Computed values

PET-OMAD-S (machine-learned potential) predicts that tetragonal Nb2VCN2 (I4mm) has a cell volume (Z = 2) of 121.5 Å³.

HSE gives tetragonal Zr4AuAg (P4/mmm) a unit cell volume (Z = 1) of 127.6 Å³.

GGA-PBE predicts that orthorhombic TaVO5 (Pmn21) has a unit cell volume of 185.4 Å³, a number of formula units Z of 2 and a volume per atom of 13.24 Å³.

MACE-MPA-0+D3(BJ) (machine-learned potential) predicts that Al2SeSBr2 (P-1) has a volume of the unit cell of 330.5 Å³ and a number of formula units Z of 2.

GGA-PBEsol gives NbAs (P-6m2) a unit cell volume of 34.26 Å³ and a number of formula units Z of 1.

r2SCAN+D3(BJ) predicts that rhombohedral cadmium aluminate (R3m) has a unit cell volume (hexagonal axes) of 1756 Å³, a number of formula units Z of 24 and a volume per atom of 10.45 Å³.

r²SCAN gives BaIr2P2 (I4/mmm) a cell volume V (10 atoms) of 199.9 Å³.

r²SCAN predicts that monoclinic Rb2H2Te (C2/c) has a cell volume of 623.7 Å³ and a number of formula units Z of 4.